First-principles data

trigonal lead zinc selenide PbZnSe2 (space group P3m1) was studied in PBE, where its conventional cell volume equals 123.5 Å³ and its number of atoms in the cell equals 4.

Within WC, L10 iron platinum is found to have a volume of the conventional unit cell (2 atoms) of 27.17 Å³ and a volume per atom of 13.58 Å³.